Calculations on cubic Li2PtSn (space group F-43m, cubic) with AM05 yield a cell volume V of 246.5 Å³ and a number of atoms in the cell of 16.